Calculated properties

cubic Hg3S2F2 (I2_13, No. 199) by DFT-r2SCAN → 5d orbital population per Hg atom (occupied states) 9.9, mean energy of the filled mercury 5d states measured from the valence band edge -5.13 eV, 3p orbital population per S atom (occupied states) 4.7, mean energy of the filled sulfur 3p states measured from the valence band edge -2.03 eV, 2p orbital population per F atom (occupied states) 5.8, mean energy of the filled fluorine 2p states measured from the valence band edge -1.55 eV
tetragonal In4GeS3 (I4/mmm, No. 139), uniaxial strain ε = -1% along [100] by DFT (LDA) → DOS near EF (about ±0.2 eV) 0.255 states/eV per atom
V3MoO6 (R3), (01-12) surface by r2SCAN+rVV10 → E_surf 1.66 J/m^2
tetragonal Nb3W4Mo (I4/mmm, No. 139), at 2.5 GPa by DFT-r2SCAN → ΔV/V0 -0.944 %
hexagonal Y3Mg3RhAl2 (P-62m, No. 189) by DFT-r2SCAN → main component Vzz of the EFG tensor at Y -3.95 ×10²¹ V/m², EFG asymmetry (Y) 0.66, main component Vzz of the EFG tensor at Mg -0.35 ×10²¹ V/m², EFG asymmetry (Mg) 0.47, unsigned quadrupole coupling constant (QCC) of Mg 1.69 MHz, highest Mg NQR frequency 0.486 MHz
rhombohedral Li3Y3USe8 (R-3m, No. 166) by r2SCAN+rVV10 → hull distance 22 meV/atom, cohesive energy (E_coh) 4.89 eV/atom, ρ 5.21 g/cc, formation energy with SOC -1.853 eV/atom
Fr2TlInCl6 (Fm-3m) by DFT-r2SCAN (remark: without LO-TO splitting) → highest phonon wavenumber at q = 0 (without LO–TO splitting) 281 cm⁻¹
Sc6Cu5Ga (Cmmm) by DFT-r2SCAN → interband part of Im ε(ω) at a photon energy of 0.5 eV 76, interband part of Im ε(ω) at a photon energy of 0.75 eV 30, interband part of Im ε(ω) at a photon energy of 1 eV 13, interband part of Im ε(ω) at a photon energy of 1.25 eV 10, interband part of Im ε(ω) at a photon energy of 1.5 eV 9.8, interband part of Im ε(ω) at a photon energy of 2 eV 9.1
rhombohedral Li2SnGeBr6 (R3, No. 146) by DFT (LDA) → electron band mass 0.81 m_e
Co2NiSi2 (P4/mbm) by DFT-r2SCAN → product of resistivity and electron mean free path along the least favourable axis 19.8 ×10⁻¹⁶ Ω m²
orthorhombic YIrSi2 (Cmcm, No. 63) by DFT-r2SCAN → product of resistivity and electron mean free path along the least favourable axis 40.6 ×10⁻¹⁶ Ω m²
monoclinic ordered Ge0.3125Si0.6875 (Cm, No. 8) by DFT-r2SCAN → B0 89 GPa
monoclinic Na5Zr2F13 (C2/m, No. 12) by DFT-r2SCAN → ρ 3.42 g/cc, energy relative to competing phases -13 meV/atom, cohesive energy (E_coh) 5.00 eV/atom
hexagonal IrCo3 (11-20) (P-6m2, No. 187), 3.9 Å thick film by DFT-r2SCAN → DOS near EF (about ±0.2 eV) 0.950 states/eV per atom, spin polarization near the Fermi level -57.53 %, largest on-site spin moment 2.179 Bohr magnetons
IrPdSi (Pnma) by DFT-r2SCAN → DOS at EF with SOC 0.52 per eV per atom
rhombohedral Sc3Pb2 (R-3m, No. 166) by DFT-PBEsol → lowest q = 0 optical phonon frequency ν_opt (minus sign if imaginary) 26.23 cm⁻¹
monoclinic CrSb(PO4)2 (P2_1/m, No. 11) by r2SCAN+U → energy offset ΔE to the next same-spin valence band 0.00 eV
hexagonal Na6MgS4 (P6_3mc, No. 186), vacant sulfur site, Wyckoff position 2b at (1/3, 2/3, 0.06), growth conditions that minimize the defect formation energy by r2SCAN with HSE06 band edges (remark: further charges may be stable) → formation energy for EF in the middle of the band gap 0.22 eV
tetragonal RhPt6Zn (P4/mmm, No. 123) by DFT-r2SCAN → saturation magnetic polarisation Js 0.21 T, spin polarisation P(EF) -18 %
orthorhombic SiSe (Cmc2_1, No. 36), calculated at 300 K by r2SCAN+rVV10 → frequency below which phonons contribute 50% of κL 71 cm⁻¹, frequency below which phonons contribute 90% of κL 240 cm⁻¹
Fe6SiB (P21/m), u: 6.3, double counting: fixed, bands: r2scan, kelvin: 600 by r2SCAN+DMFT at 600 K with U = 6.3 eV and a fixed double counting → magnetic-ion contribution to the states at the poorer edge of the DMFT gap (0 if there is no gap or a wide band sets it) 0.00 %
monoclinic Bi2RhS4Cl (C2/m, No. 12) by r2SCAN+rVV10 → closest Rh–S contact distance 2.41 Å, closest Bi–S contact distance 2.65 Å, closest Bi–Cl contact distance 3.02 Å
monoclinic Sr4Au2Bi5 (P2/m, No. 10) by r2SCAN+rVV10 → 400–700 nm absorption cross section per volume of a sphere in water in the small-particle limit 33 μm²/μm³, 700–1350 nm absorption cross section per volume of a sphere in water in the small-particle limit 4.1 μm²/μm³
trigonal Zn6S5Te (P3m1, No. 156) by PET-OMat-S (machine-learned potential) → B0 59 GPa
monoclinic NaInP2O7 (C2, No. 5) by r2SCAN shifted to the HSE06 gap → refractive index (589 nm, 27° from c) 1.63, refractive index at 589 nm for light polarized at 39° to a 1.65, refractive index nb at 589 nm 1.65
orthorhombic Fe2Pd4CuPt (Cmmm, No. 65), at 16 GPa by DFT-HSE06 → lowest q = 0 optical phonon frequency ν_opt (minus sign if imaginary) 48.65 cm⁻¹
monoclinic Y3BiO3 (C2/m, No. 12) by DFT-r2SCAN → b-axis hole effective mass 0.10 m_e, effective mass of holes at 19° to the ab-plane normal 1.9 m_e, effective hole mass along a direction 19° from the a axis 9.3 m_e
Ti2RuZn (P4/mmm) by DFT-r2SCAN → lowest q = 0 optical phonon frequency ν_opt (minus sign if imaginary) 156.4 cm⁻¹
triclinic C8H18Cu3N12O6S2 (001) (P-1, No. 2), H termination above H, H, C and N, from the bulk band edges by r2SCAN+rVV10 → surface ionization energy 5.29 eV
orthorhombic Hg3Te2S (Cmc2_1, No. 36), hole transport by r2SCAN with spin–orbit coupling (remark: The undoped crystal's own electrons and holes change the coefficient by 10 μV/K or more up to 10¹⁹ per cm³ at 300 K, up to 10²⁰ at 600 K and up to 10²⁰ at 900 K, and the second set's often at heavier doping and lower temperature too. Those values, of which some even have their sign reversed, hang on the gap, and on giving electrons and holes the same relaxation time. r2SCAN usually makes a gap too narrow) → Seebeck coefficient at 600 K and a carrier concentration of 1e+18 cm⁻³ -71 uV/K, Seebeck coefficient at 600 K and a carrier concentration of 1e+19 cm⁻³ -17 uV/K, Seebeck coefficient at 600 K and a carrier concentration of 1e+20 cm⁻³ 164 uV/K, Seebeck coefficient at 600 K and a carrier concentration of 1e+21 cm⁻³ 67 uV/K
monoclinic Np3HfZr2N6 (C2/m, No. 12) by DFT-r2SCAN → net magnetization 0.00 μ_B/atom
TaNi6Al (P63/mmc) by DFT-r2SCAN → DOS at EF with SOC 0.15 per eV per atom, cohesive energy with SOC 5.22 eV/atom